Simulation summary

| formula | method | remark | thermal conductivity at 300 K from Allen-Feldman theory [W/m·K] | thermal diffusivity D at T = 300 K [mm²/s] |
|---|---|---|---|---|
| melt-quenched amorphous As–Sb–Te (22 at.% As, 39 at.% Sb and 39 at.% Te) | r2SCAN+rVV10 | a learned potential made the glass; this method failed its lab check; its conductivities tend to be low | 0.158 | 0.128 |
| amorphous Sn80In14Si6 oxide | r2SCAN+rVV10 | a learned potential made the glass; this method failed its lab check; its conductivities tend to be low | 0.763 | 0.319 |
| amorphous Zn46Sn23Ge17W14 oxide | r2SCAN+rVV10 | a learned potential made the glass; this method failed its lab check; its conductivities tend to be low | 0.660 | 0.272 |
| amorphous Hf89Al11 oxynitride with 43% N | r2SCAN+rVV10 | a learned potential made the glass; this method failed its lab check; its conductivities tend to be low | 0.788 | 0.323 |